DFT results

Task: estimate the PBEsol+DMFT at 600 K with a fixed double counting result for KCo2Se2 (I4/mmm) (double counting: fixed, kelvin: 600).
Answer: electronic heat capacity coefficient by DMFT 83.0 mJ/(mol K²)